When La₃Ag₃Ga₈ (space group Immm, #71) is calculated with r²SCAN, the mean Bader charge on lanthanum atoms is 1.42 e, the mean Bader charge on silver atoms is -0.38 e and the mean Bader charge on gallium atoms is -0.39 e.
We ran r2SCAN+rVV10 on Al₂PuCl₈ (space group C2/c, #15) and found that its mean Bader charge on aluminum atoms is 2.45 e, its mean Bader charge on plutonium atoms is 1.59 e and its mean Bader charge on chlorine atoms is -0.81 e.
When a statistically disordered mixed crystal of Ni₁.₅Cu₁.₅Pt (space group Pm3̄m, #221) is calculated with r²SCAN, the alloy formation energy relative to the end members is 36.2 meV per atom, the solid-solution interaction parameter W is 0.193 eV per shared site, the net spin moment m_s is 0.36 μ_B/atom, the mass density is 12.86 g/cc and the V/V_Vegard − 1 is 0.2 %.
We ran r²SCAN on the a-AlErO₃/GaN insulator-semiconductor interface (remark: a learned potential made the glass) and found that its ρ (insulator) is 6.21 g/cc and its gate dielectric optical permittivity ε_opt is 3.23.
We ran r2SCAN+rVV10 on Si₀.₅₉Li₀.₃B₀.₁₁O₁.₅ glass (remark: a learned potential made the glass) and found that its harmonic specific heat at 500 K is 1.12 J g⁻¹ K⁻¹ and its harmonic specific heat at 600 K is 1.20 J g⁻¹ K⁻¹.
When LaMgAg2 (space group P63/mmc) is calculated with r²SCAN, the compression modulus is 60 GPa.
We ran HSE06 on Cs₂Hg₂Br₂I₃Cl (space group Pm, #6) (ε_[001] = -0.8%, uniaxial) (remark: doubtful: it relaxed to a cell whose proportions differ from the given one's by over 8%) and found that its calculated bandgap is 3.4 eV.
When HfTa2Mn9 (space group R-3m) is calculated with r²SCAN, the mean Bader charge on hafnium atoms is 1.48 e, the mean Bader charge on tantalum atoms is 0.65 e and the mean Bader charge on manganese atoms is -0.31 e.
We ran strained cells' stresses (r2SCAN) on Be2SnGeP4 (space group I-4) and found that its P-wave modulus (AMSET input) is 167 GPa.
When calcium indium sulfide (CaIn₂S₄) (space group Imma, #74) is calculated with r²SCAN, the electron effective mass along the a axis is 0.14 m_e, the electron effective mass along c is 0.17 m_e and the electron effective mass m_e* along the b direction is 0.19 m_e.
We ran r2SCAN+rVV10 on W₇MoSe₁₆ (space group P6̄m2, #187) and found that its V_zz at the Mo nucleus is -6.54 ×10²¹ V/m², its asymmetry parameter of the electric field gradient at Mo is 0.00, its magnitude of the Mo quadrupole coupling constant is 3.48 MHz and its highest Mo NQR frequency is 1.04 MHz.
We ran r²SCAN on LaAg₃Ga (space group I4mm, #107) and found that its calculated bandgap is 0.0 eV.
When Cd₂Mg₂SSe₃ (space group P3m1, #156) is calculated with PET-OMAD-S (machine-learned potential), the compression modulus is 51 GPa.
We ran r2SCAN+SOC on LaRh₃Al₂ (space group P6/mmm, #191) and found that its calculated bandgap is 0.0 eV.
We ran HSE06 on Ba₃Sc₄O₉ (space group R3̄, #148) and found that its calculated smallest valence-to-conduction band separation at the same k-point is 5.33 eV and its calculated E_gap with SO coupling is 5.09 eV.
We ran r²SCAN on Li₄Y₃SbSe₈ (space group R3̄m, #166) and found that its mean Bader charge on lithium atoms is 0.91 e, its mean Bader charge on yttrium atoms is 1.96 e, its mean Bader charge on antimony atoms is 1.10 e and its mean Bader charge on selenium atoms is -1.33 e.
When BaMgCu₂ (space group R3̄m, #166) (at the lattice parameters of BaMgAu₂) is calculated with PBEsol, the lowest Γ-point phonon frequency excluding acoustic modes (imaginary reported as negative) is 58.45 cm⁻¹.
We ran HSE06 + spin-orbit coupling on free holes in BaSrBiSbO₆ (space group R3, #146) and found that its S (900 K, doping 1e+18 cm⁻³) is 744 μV/K, its S (900 K, doping 1e+19 cm⁻³) is 546 μV/K, its S (900 K, doping 1e+20 cm⁻³) is 348 μV/K and its S (900 K, doping 1e+21 cm⁻³) is 150 μV/K.
We ran r2SCAN + spin-orbit coupling on Zr₃TiS₈ (space group R3̄m, #166) (remark: The undoped crystal's own electrons and holes change the coefficient by 10 μV/K or more up to 10¹⁸ per cm³ at 600 K and up to 10¹⁹ at 900 K, and the second set's often at heavier doping and lower temperature too. Those values hang on the gap, and on giving electrons and holes the same relaxation time. r2SCAN usually makes a gap too narrow. HSE06 gives these bands a gap of 1.28 eV) and found that its intrinsic Seebeck coefficient at 600 K with DOS scattering is -311 μV/K and its intrinsic Seebeck coefficient at 900 K with DOS scattering is -86 μV/K.
We ran r2SCAN+rVV10 on Hg₂TiV₂S₆ (space group C2/m, #12) and found that its density of states at the Fermi level with spin-orbit coupling is 0.32 per eV per atom.
We ran HSE06 on the point defect Nᵢ in O-Al-Si glass (25 at.% Al and 12.5 at.% Si, balance O) (mean of the individual site values) (remark: this method failed its lab check; a learned potential made the glass; HSE06 spreads holes too much in silica) and found that its transition level ε(0/+1) measured from the VBM is 1.83 eV, its transition level ε(0/+1) measured down from the CBM is 3.90 eV, its transition level ε(-1/0) measured from the VBM is 2.97 eV, its transition level ε(-1/0) measured down from the CBM is 2.76 eV, its transition level ε(-2/-1) measured from the VBM is 3.37 eV and its transition level ε(-2/-1) measured down from the CBM is 2.36 eV.
We ran N12 on In₅N₂PAs₂ (space group Imm2, #44) and found that its V/N is 22 A^3/atom.
We ran r2SCAN+rVV10 on La₆MnSb₂ (space group P6̄2m, #189) and found that its DOS(E_F) is 0.64 per eV per atom.
We ran HSE06 on diffusion of interstitial Cu in bixbyite diindium trioxide (+2 charge state, unpaired electrons: 1) and found that its 3D migration barrier is 0.30 eV.